Calculated properties

crystal & symmetry & case & functional & remark & result \\
\hline
Rb$_{4}$Ca$_{3}$Br$_{10}$ & I4/mmm & - & hybrid DFT (HSE06) & - & computed lowest direct bandgap 5.57 eV; computed band gap with SOC 5.25 eV \\
Cs$_{8}$AgAuBr$_{6}$ & Immm & - & r2SCANh & - & computed lowest direct bandgap 2.959 eV \\
C$_{26}$H$_{18}$Br$_{2}$Cl$_{2}$CuN$_{4}$O$_{6}$S$_{2}$ & P-1 & - & r2SCAN+rVV10 & - & θ$_{CW}$ -3.0 K \\
Y$_{2}$Au$_{15}$In$_{2}$ & R-3m & - & DFT (r2SCAN) & - & computed electronic band gap 0.00 eV \\
(Cu$_{0.95}$P$_{0.05}$)$_{2}$O & Pn-3m & random-alloy phase & hybrid DFT (HSE06) & The cell didn't keep the structure that is given, since its atoms moved up to 1.1 Å from their sites, so its values are those of a distorted form & computed electronic band gap 0.57 eV \\
Hf$_{2}$Sb$_{3}$Te & Pnnm & (210)-oriented surface & r2SCAN+rVV10 & - & E$_{vac}$ − E$_{F}$ 4.29 eV \\
hexagonal La2O3 & P-3m1 & vacancy of La next to interstitial H & hybrid DFT (HSE06) & - & metastable ε(−/2−) − E$_{v}$ 0.89 eV; metastable E$_{c}$ − ε(−/2−) 4.41 eV; metastable ε(2−/3−) − E$_{v}$ 5.07 eV; metastable E$_{c}$ − ε(2−/3−) 0.23 eV; metastable ε(3−/4−) − E$_{v}$ 3.16 eV; metastable E$_{c}$ − ε(3−/4−) 2.15 eV \\
Ti$_{2}$Ta$_{3}$Mo$_{4}$ & I4/mmm & - & DFT (r2SCAN) & - & average volume per atom 16.6 Å³ per atom \\
SrV$_{10}$O$_{15}$ & Cmce & - & r2SCAN+U & - & formation energy per atom -2.54 eV/atom \\
HgOS & Ama2 & - & G₀W₀@r2SCAN & - & computed electronic energy gap E$_{g}$ in the G0W0 approximation 3.36 eV \\
SrGaAlSe4 & P4/nbm & - & r2SCAN+rVV10 & - & average volume per atom 26.5 Å³ per atom \\
FePt5 & Cmmm & (010) surface, ending in 2 Pt over FePt & DFT (r2SCAN) & - & change in distance of the outermost Pt atoms from the slab midplane on relaxation -0.05 Å \\